Task: estimate the anisotropic Eliashberg theory in PBEsol result for Ho2 Ni1 Si1 (Amm2, no. 38).
Answer: superconducting transition temperature from anisotropic Eliashberg theory 0.2 K

Task: estimate the r²SCAN shifted to the HSE06 gap result for Mo1 N2 O1 Sr1 (P21/c, no. 14).
Answer: n(589 nm) at 18° from the a axis 3.07, refractive index (589 nm, 63° from c) 3.16 and nb(589 nm) 3.19

Q: What does SCAN give for Ti2CS MAX phase?
A: The bulk modulus B0 is 192 GPa.
In the lab, Ti2CS (P63/mmc) shows a bulk modulus of 191 GPa (MAX phase).

Q: What does r²SCAN+rVV10 with HSE06 band edges give for monolayer WS2 on Sn(101) (remark: this method failed a lab check: a barrier's change between two contacts, against spectra)?
A: The Schottky barrier Φn is 0.506 eV and the Schottky barrier Φp is 1.56 eV.

Q: What does PBEsol give for Ba2SrSiCl2 (Immm) (remark: doubtful: it relaxed to a cell whose proportions differ from the given one's by over 8%)?
A: The theoretical band gap is 0.0 eV.

Task: estimate the HSE06 result for a native O interstitial complexed with a native O interstitial in monoclinic Ga2O3 (remark: O_i–O_i(-4) may not be converged).
Answer: binding energy of the complex (positive means attraction) for (O_i–O_i)^4- formed from O_i^2- + O_i^2- -0.11 eV

Task: estimate the r²SCAN + SOC result for C1 Mn1 Y2 Zn1 (P4/mmm, no. 123).
Answer: anisotropy constant K -0.38 MJ/m³ and magneto-crystalline anisotropy energy E_MCA -0.23 meV per magnetic atom

Q: What does r²SCAN + SOC give for electrons in WSeS (P-6m2) (remark: The undoped crystal's own electrons and holes change the coefficient by 10 μV/K or more up to 10¹⁹ per cm³ at 900 K, and the second set's often at heavier doping and lower temperature too. Those values hang on the gap, and on giving electrons and holes the same relaxation time. r2SCAN usually makes a gap too narrow. HSE06 gives these bands a gap of 0.98 eV)?
A: The 900 K Seebeck coefficient when doped to 1e+18 carriers per cubic centimeter is -265 uV/K, the 900 K Seebeck coefficient when doped to 1e+19 carriers per cubic centimeter is -409 uV/K, the 900 K Seebeck coefficient when doped to 1e+20 carriers per cubic centimeter is -234 uV/K and the 900 K Seebeck coefficient when doped to 1e+21 carriers per cubic centimeter is -102 uV/K.

Task: estimate the v2-sregTM result for Se2 Te4 V3 (P-6m2, no. 187).
Answer: maximum spin magnetic moment on a single atom 1.159 μ_B

Task: estimate the r²SCAN+rVV10 result for Ca1 K2 S4 Th1 (P2/m, no. 10).
Answer: convex hull distance ΔE_hull 10 meV per atom, cohesive energy (E_coh) 4.94 eV atom⁻¹, volumetric mass density 3.66 g/cc and formation energy E_f calculated with spin–orbit coupling (SOC) -2.100 eV atom⁻¹

Q: What does r²SCAN + SOC give for As1 Cd1 Li1 S4 (I-4, no. 82)?
A: The spin splitting ΔEVB is 0.00 meV and the energy separation of the spin-split conduction bands is 0.00 meV.

Q: What does r2SCAN give for CeAuIn (P-62m)?
A: The bulk modulus B0 is 78 GPa.

Q: What does r2SCAN give for Mn1 Ni4 Pd1 (F-43m, no. 216) (uudd state)?
A: The net spin moment is 0.0 μB per atom.

Q: What does SCAN give for Ti2Ni (Fd-3m)?
A: The electronic density of states near the Fermi level (within about 0.4 eV) is 1.239 states/eV per atom.

Task: estimate the r²SCAN + SOC result for C18H14N2O4S (P-1, no. 2).
Answer: spin splitting ΔEVB 0.00 meV, coefficient α of the SOC-induced valence-band spin splitting 0.00 eV Å, energy separation of the spin-split conduction bands 0.00 meV and spin-splitting strength α in the conduction band 0.00 eV Å

Task: estimate the r2SCAN result for Co4 N1 Ni4 (I4/mmm, no. 139).
Answer: net spin moment 1.0 μB per atom

Q: What does optPBE-vdW give for Mo1 Ta3 W2 (P3m1, no. 156) (remark: doubtful: it includes the strain energy of another functional's geometry)?
A: The E_form is -0.1 eV atom⁻¹.

Q: What does r2SCAN give for ordered YIr2Ge0.5Si1.5 (P-4m2, no. 115)?
A: The Y 4d partial density of states at the Fermi level per eV per Y atom is 0.59, the Ir 5d partial density of states at the Fermi level per eV per Ir atom is 0.34, the Ge 4s partial density of states at the Fermi level per eV per Ge atom is 0.020, the Ge 4p partial density of states at the Fermi level per eV per Ge atom is 0.36 and the Si 3p partial density of states at the Fermi level per eV per Si atom is 0.27.

Task: estimate the r2SCAN result for B1 C2 Sc2 (I4/mmm, no. 139).
Answer: volume-normalised absorption cross-section of a small spherical particle in water over 400–700 nm 17 μm²/μm³ and volume-normalised absorption cross-section of a small spherical particle in water over 700–1350 nm 8.1 μm²/μm³

Task: estimate the r2SCAN result for Ga2Al3P2Sb3 (R3m).
Answer: cell volume per atom 25 Å3/atom

Task: estimate the r2SCAN result for chalcopyrite BeSiAs2 (I-42d).
Answer: hydrostatic pressure coefficient of the energy gap -20.1 meV/GPa, theoretical dE_g/d ln V 1.69 eV, theoretical logarithmic volume derivative of the minimum direct bandgap 2.00 eV and modulus of hydrostatic compression 83.9 GPa

Q: What does r2SCAN give for LaIn2Al (P4/mmm)?
A: The real part of the relative permittivity at 633 nm is -20 and the imaginary part of the relative permittivity at 633 nm is 28.

Task: estimate the r²SCAN+U result for Co1 Li3 Mn1 Ni1 O6 (C2, no. 5).
Answer: net spin moment 0.0 μB per atom

Q: What does EV93 give for Be2 Hg1 Se5 Zn2 (R3m, no. 160)?
A: The conduction-band effective mass is 0.18 m_0.